AlInCu₂Pd₂Ti₂ [P-4m2] | r2SCAN | optical absorption per unit volume of a small spherical particle in water between 400 and 700 nm 13 μm²/μm³ | optical absorption per unit volume of a small spherical particle in water between 700 and 1350 nm 5.8 μm²/μm³
Pa₃P₄ [I-43d] | r2SCAN | optical absorption per unit volume of a small spherical particle in water between 400 and 700 nm 10 μm²/μm³ | optical absorption per unit volume of a small spherical particle in water between 700 and 1350 nm 5.4 μm²/μm³
Mn₄WV [F-43m] | r2SCAN | optical absorption per unit volume of a small spherical particle in water between 400 and 700 nm 8.8 μm²/μm³ | optical absorption per unit volume of a small spherical particle in water between 700 and 1350 nm 3.2 μm²/μm³
Zn₃CuRh₄ [I4/mmm] | r2SCAN | optical absorption per unit volume of a small spherical particle in water between 400 and 700 nm 20 μm²/μm³ | optical absorption per unit volume of a small spherical particle in water between 700 and 1350 nm 5.5 μm²/μm³
MnPt2Au [I4/mmm] | r2SCAN | optical absorption per unit volume of a small spherical particle in water between 400 and 700 nm 12 μm²/μm³ | optical absorption per unit volume of a small spherical particle in water between 700 and 1350 nm 4.0 μm²/μm³
Ti4TaC4 [I4/m] | r2SCAN | optical absorption per unit volume of a small spherical particle in water between 400 and 700 nm 15 μm²/μm³ | optical absorption per unit volume of a small spherical particle in water between 700 and 1350 nm 4.6 μm²/μm³
Ca5In2Sn [I4/mcm] | r2SCAN | optical absorption per unit volume of a small spherical particle in water between 400 and 700 nm 30 μm²/μm³ | optical absorption per unit volume of a small spherical particle in water between 700 and 1350 nm 7.0 μm²/μm³
SnAl₃Cu₄La₂ [P-4m2] | r2SCAN | optical absorption per unit volume of a small spherical particle in water between 400 and 700 nm 20 μm²/μm³ | optical absorption per unit volume of a small spherical particle in water between 700 and 1350 nm 7.2 μm²/μm³
Bi₄Ag₄Ca₃ [Immm] | r²SCAN+rVV10 | optical absorption per unit volume of a small spherical particle in water between 400 and 700 nm 9.7 μm²/μm³ | optical absorption per unit volume of a small spherical particle in water between 700 and 1350 nm 4.1 μm²/μm³
BaRh2 [Fd-3m] | r2SCAN | optical absorption per unit volume of a small spherical particle in water between 400 and 700 nm 19 μm²/μm³ | optical absorption per unit volume of a small spherical particle in water between 700 and 1350 nm 5.9 μm²/μm³
Rh₄MgSc₃ [R-3m] | r2SCAN | optical absorption per unit volume of a small spherical particle in water between 400 and 700 nm 22 μm²/μm³ | optical absorption per unit volume of a small spherical particle in water between 700 and 1350 nm 4.8 μm²/μm³
CuIrZrHf [F-43m] | r2SCAN | optical absorption per unit volume of a small spherical particle in water between 400 and 700 nm 20 μm²/μm³ | optical absorption per unit volume of a small spherical particle in water between 700 and 1350 nm 5.6 μm²/μm³
Ga₂Ag₇Mg₃ [I4/mmm] | r2SCAN | optical absorption per unit volume of a small spherical particle in water between 400 and 700 nm 18 μm²/μm³ | optical absorption per unit volume of a small spherical particle in water between 700 and 1350 nm 2.7 μm²/μm³
In₄PdIrSc₂ [Amm2] | r2SCAN | optical absorption per unit volume of a small spherical particle in water between 400 and 700 nm 15 μm²/μm³ | optical absorption per unit volume of a small spherical particle in water between 700 and 1350 nm 5.5 μm²/μm³
Sn₃Pd₁₂Te [P4/mmm] | r2SCAN | optical absorption per unit volume of a small spherical particle in water between 400 and 700 nm 14 μm²/μm³ | optical absorption per unit volume of a small spherical particle in water between 700 and 1350 nm 3.1 μm²/μm³
GaHf₄N₂ [Cmcm] | r2SCAN | optical absorption per unit volume of a small spherical particle in water between 400 and 700 nm 16 μm²/μm³ | optical absorption per unit volume of a small spherical particle in water between 700 and 1350 nm 5.7 μm²/μm³
Ga₇AuLa₂ [P-4m2] | r2SCAN | optical absorption per unit volume of a small spherical particle in water between 400 and 700 nm 12 μm²/μm³ | optical absorption per unit volume of a small spherical particle in water between 700 and 1350 nm 3.7 μm²/μm³
RhNi₃Hf₄ [Pmm2] | r2SCAN | optical absorption per unit volume of a small spherical particle in water between 400 and 700 nm 16 μm²/μm³ | optical absorption per unit volume of a small spherical particle in water between 700 and 1350 nm 5.1 μm²/μm³
Co₂MnCr [P4/mmm] | r2SCAN | optical absorption per unit volume of a small spherical particle in water between 400 and 700 nm 8.8 μm²/μm³ | optical absorption per unit volume of a small spherical particle in water between 700 and 1350 nm 5.4 μm²/μm³
In₃Pt₄La₂Si [P-4m2] | r2SCAN | optical absorption per unit volume of a small spherical particle in water between 400 and 700 nm 23 μm²/μm³ | optical absorption per unit volume of a small spherical particle in water between 700 and 1350 nm 6.4 μm²/μm³
InHfRh₂ [P4/mmm] | r2SCAN | optical absorption per unit volume of a small spherical particle in water between 400 and 700 nm 14 μm²/μm³ | optical absorption per unit volume of a small spherical particle in water between 700 and 1350 nm 5.8 μm²/μm³
Sn₂NiMg [Cmcm] | r2SCAN | optical absorption per unit volume of a small spherical particle in water between 400 and 700 nm 12 μm²/μm³ | optical absorption per unit volume of a small spherical particle in water between 700 and 1350 nm 3.9 μm²/μm³
PtCo₅ [P4/mmm] | r2SCAN | optical absorption per unit volume of a small spherical particle in water between 400 and 700 nm 13 μm²/μm³ | optical absorption per unit volume of a small spherical particle in water between 700 and 1350 nm 3.5 μm²/μm³
PdLaGe₃ [I4mm] | r2SCAN | optical absorption per unit volume of a small spherical particle in water between 400 and 700 nm 12 μm²/μm³ | optical absorption per unit volume of a small spherical particle in water between 700 and 1350 nm 4.0 μm²/μm³